Calculations on BaYMgNbO6 [P1, #1] with r2SCAN (remark: signs depend on the cell's orientation) yield an electro-optic coefficient r13 of 0.39 pm/V, an electro-optic coefficient r12 of 0.37 pm/V, an electro-optic coefficient r41 of -0.27 pm/V, an electro-optic coefficient r32 of -0.23 pm/V, an electro-optic coefficient r52 of -0.19 pm/V and an electro-optic coefficient r53 of 0.03 pm/V. Calculations on Ag3NSeO3 [R3c] with r2SCAN (remark: signs depend on the cell's orientation) yield an electro-optic coefficient r33 of 4.37 pm/V, an electro-optic coefficient r13 of -1.52 pm/V, an electro-optic coefficient r22 of -1.25 pm/V and an electro-optic coefficient r51 of 0.52 pm/V. With r2SCAN and r2SCAN+rVV10, we obtain for BaSrMgSbAs [Cmc21, #36] (remark: signs depend on the cell's orientation) an electro-optic coefficient r33 of -2.31 pm/V, an electro-optic coefficient r23 of 1.47 pm/V, an electro-optic coefficient r42 of 0.93 pm/V, an electro-optic coefficient r13 of 0.38 pm/V and an electro-optic coefficient r51 of 0.22 pm/V. With r2SCAN and r2SCAN+rVV10, we obtain for Ca4Sb2S [I-42d] (remark: signs depend on the cell's orientation) an electro-optic coefficient r63 of -2.59 pm/V and an electro-optic coefficient r41 of -0.43 pm/V. With r2SCAN, we obtain for ZnGeAsP [Cc, #9] (remark: signs depend on the cell's orientation) an electro-optic coefficient r23 of -3.16 pm/V, an electro-optic coefficient r13 of 3.15 pm/V, an electro-optic coefficient r42 of -3.06 pm/V, an electro-optic coefficient r51 of 3.04 pm/V, an electro-optic coefficient r11 of -0.63 pm/V and an electro-optic coefficient r21 of 0.25 pm/V. Calculations on PtSnO4 [I41md] with r2SCAN (remark: signs depend on the cell's orientation) yield an electro-optic coefficient r33 of -3.29 pm/V, an electro-optic coefficient r51 of -3.18 pm/V and an electro-optic coefficient r13 of -1.91 pm/V. Calculations on Bi2Cu2O2SeS [P4mm, #99] with r2SCAN (remark: signs depend on the cell's orientation) yield an electro-optic coefficient r33 of 4.65 pm/V, an electro-optic coefficient r13 of 1.84 pm/V and an electro-optic coefficient r51 of 1.11 pm/V. Calculations on defect chalcopyrite mercury gallium telluride [I-4, #82] with r2SCAN and r2SCAN+rVV10 (remark: signs depend on the cell's orientation) yield an electro-optic coefficient r41 of -7.09 pm/V, an electro-optic coefficient r63 of -5.89 pm/V, an electro-optic coefficient r51 of 1.40 pm/V and an electro-optic coefficient r13 of 1.18 pm/V. Calculations on zinc oxide [P63mc, #186] with r2SCAN (remark: signs depend on the cell's orientation) yield an electro-optic coefficient r33 of 4.25 pm/V, an electro-optic coefficient r13 of -2.14 pm/V and an electro-optic coefficient r51 of -1.95 pm/V.